At the MACE-MPA-0 (machine-learned potential) level, Pd<sub>3</sub>IrTe<sub>6</sub> (Cm) shows a mean atomic volume of 24.9 Å³/atom.

According to r2SCAN, LaCrSe<sub>3</sub> (Pnma) has an energy above hull (E<sub>hull</sub>) of 0.0 meV/atom, an energy of cohesion of 4.60 eV per atom and a density ρ of 6.23 g/cc.

According to r2SCAN, Ca<sub>2</sub>Ta<sub>2</sub>O<sub>7</sub> (calcium pyrotantalate) (Cmcm) has a density ρ of 6.26 g/cc, an E<sub>compound</sub> − E<sub>competing</sub> phases of 36 meV/atom and an energy of cohesion of 6.92 eV per atom.

According to r2SCAN, perovskite NaSbO3 (Pnma) (at 600 K) has a grain-interior phonon thermal conductivity parallel to a at 100 nm grain size of 3.5 W/(m K), a phonon thermal conductivity in the b direction inside one 100 nm grain of 3.5 W/(m K) and a κ<sub>L</sub> along c in a single 100 nm grain of 3.7 W/(m K).

At the HSE06 level, S on F's site in SmOF (R-3m) (remark: further charges may be stable; 4f levels left out) shows a (+3/+1) CTL above the VBM of 1.70 eV, a (+3/+1) CTL below the CBM of 4.53 eV, a (+1/-1) CTL above the VBM of 2.36 eV and a (+1/-1) CTL below the CBM of 3.88 eV.

According to HSE06, Tl2Ni3Se4 (Fmmm) (+1.2% shear strain between [010] and [100]) has a computed band gap of 0.94 eV.

At the r2SCAN+rVV10 level, Sb<sub>4</sub>Te<sub>3</sub>Se<sub>3</sub> (Cm) shows a hole eff. mass (22° from bc-plane normal) of 0.17 m₀, a hole effective mass along [010] of 0.19 m₀ and a valence-band hole effective mass at an angle of 22° to c of 0.26 m₀.

According to r2SCAN+D3(BJ)-ATM, a Sc<sub>6</sub>Sn<sub>2</sub>N(111) slab (Fm-3m) (10.3 Å thick) has a WF of 3.81 eV.